According to HSE06, uranium oxide (U2O5) (No. 55) has a calculated bandgap of 3.0 eV.